Simulation summary

compound	system	method	fluorite-phase relative energy ΔE (RPA) [meV per atom]
orthorhombic Sr2Si	type: fluorite	the RPA on a second structure type (on r2SCAN's orbitals)	14